Cl interstitial at the NiSi2(110)/Si(110) interface, 0.8×10¹⁴ per cm² by r2SCAN (remark: another sort of site lies lower; an idealized interface; this method failed its lab check) -> E(impurity at interface) − E(impurity in bulk Si) -0.78 eV, segregation energy E_seg from the NiSi2 interior -3.67 eV, ΔφBn, doped minus clean interface 0.05 eV
substitutional C on the Si site at the GaP/Si(001) interface, 1.69×10¹⁴ per cm² by r2SCAN -> E(impurity at interface) − E(impurity in bulk Si) -0.36 eV, band line-up shift (GaP minus Si) 0.03 eV